Task: estimate the r2SCAN+SOC result for LaFeGe3 in I4mm.
Answer: unit-cell volume (Z = 2) 187.7 Å³

Q: What does rev-vdW-DF2 give for Bi4Se4TeS in C2/m?
A: The unit-cell volume is 589.3 Å³ and the number of atoms in the cell is 20.